crystal, symmetry, system, theory, remark, result, experiment
ordered Ba0.75Ca0.25Mg, "P4/mmm, No. 123", -, r2SCAN meta-GGA, -, optical absorption per unit volume of a small spherical particle in water between 400 and 700 nm 30 μm²/μm³; optical absorption per unit volume of a small spherical particle in water between 700 and 1350 nm 10 μm²/μm³, -
PtCu6Zn2, "C2/m, No. 12", -, r2SCAN meta-GGA, -, DOS at the Fermi level (SOC included) 0.27 per eV per atom; atomization energy per atom with SOC 3.64 eV per atom, -
interfacial Tl_Ge or Tl_Si defect in the Si0.5Ge0.5/Si(001) heterostructure, -, 1.69×10¹⁴ atoms/cm², r2SCAN meta-GGA, the alloy is an ordered stand-in, E_seg (from bulk Si) -0.24 eV; E_seg (relative to bulk Si0.5Ge0.5) 0.05 eV; partitioning energy (bulk Si0.5Ge0.5 minus bulk Si) -0.29 eV, -
Sc2ZnAl3, "R-3m, No. 166", -, LAK, -, N(E) within ~0.4 eV of EF 0.597 states/eV per atom, -
Na3Bi3PaTe8, "R-3m, No. 166", -, r2SCAN+rVV10, -, magnitude of ms(Pa) with SOC 0.91 Bohr magnetons, -
cesium cadmium tribromide, "Pnma, No. 62", -, r2SCAN+rVV10, -, theoretical density 4.86 g/cm³; formation energy ΔEcp relative to the most competing phases 12 meV/atom; atomization energy per atom 2.80 eV per atom, "CsCdBr3 (hexagonal, P63/mmc): density 4.77 g/cm³"
potassium neodymium double tungstate, "C2/m, No. 12", -, r2SCAN meta-GGA, -, mean onsite force constant of the potassium atoms 48 N/m; mean onsite force constant of the neodymium atoms 187 N/m; mean onsite force constant of the tungsten atoms 806 N/m; mean onsite force constant of the oxygen atoms 254 N/m, -
C18H16Cl2N2O2, "P-1, No. 2", -, r2SCAN+rVV10, -, CBM effective mass 2.90 m_e, -
Sr2Pt4Zn3In, "P-4m2, No. 115", -, r2SCAN meta-GGA, -, N(EF) 0.33 per eV per atom, -
MgCuZn2Se4, "I-42m, No. 121", -, MACE-MPA-0 (machine-learned potential), -, formation energy per atom -0.66 eV per atom, -
amorphous ZrO2 with a Ni3Cr metal gate, -, -, r2SCAN with HSE06 band edges, a learned potential made the glass; doubtful, hole barrier height 3.51 eV, -
Eu2RhPdGa4, "Amm2, No. 38", -, r2SCAN meta-GGA, -, PDOS(EF) of europium 5d orbitals per eV per atom of Eu 0.49; PDOS(EF) of europium 4f orbitals per eV per atom of Eu 1.02; PDOS(EF) of rhodium 4d orbitals per eV per atom of Rh 0.52; PDOS(EF) of palladium 4d orbitals per eV per atom of Pd 0.18; PDOS(EF) of gallium 4s orbitals per eV per atom of Ga 0.056; PDOS(EF) of gallium 4p orbitals per eV per atom of Ga 0.47, -